YSc2Mg (space group P4mm)
functional: r2SCAN
ε_2^inter(3 eV): 8.9
ε_2^inter(5 eV): 4.4

orthorhombic Ca3Ga4Mg4 (space group Immm)
functional: r2SCAN
ε_2^inter(0.5 eV): 46
ε_2^inter(0.75 eV): 35
ε_2^inter(1 eV): 22
ε_2^inter(1.25 eV): 14
ε_2^inter(1.5 eV): 17
ε_2^inter(2 eV): 30

Sc4SbS2 (space group Cmcm)
functional: r2SCAN
ε_2^inter(0.5 eV): 74
ε_2^inter(0.75 eV): 47
ε_2^inter(1 eV): 24
ε_2^inter(1.25 eV): 18
ε_2^inter(1.5 eV): 16
ε_2^inter(2 eV): 12

tetragonal Al3CuLa2Zn4 (space group P-4m2)
functional: r2SCAN
ε_2^inter(0.5 eV): 79
ε_2^inter(0.75 eV): 36
ε_2^inter(1 eV): 25
ε_2^inter(1.25 eV): 22
ε_2^inter(1.5 eV): 22
ε_2^inter(2 eV): 21

tetragonal Ba2Ge2IrRu (space group P-4m2)
functional: r²SCAN+rVV10
ε_2^inter(3 eV): 11
ε_2^inter(5 eV): 6.5

tetragonal PdPt2Rh (space group P4/mmm)
functional: r2SCAN
ε_2^inter(3 eV): 13
ε_2^inter(5 eV): 4.5

tetragonal In3Pt4Sr2Y (space group P-4m2)
functional: r2SCAN
ε_2^inter(0.5 eV): 70
ε_2^inter(0.75 eV): 46
ε_2^inter(1 eV): 29
ε_2^inter(1.25 eV): 23
ε_2^inter(1.5 eV): 22
ε_2^inter(2 eV): 9.9

tetragonal Be5PdRh4 (space group P4/mmm)
functional: r2SCAN
ε_2^inter(3 eV): 11
ε_2^inter(5 eV): 6.4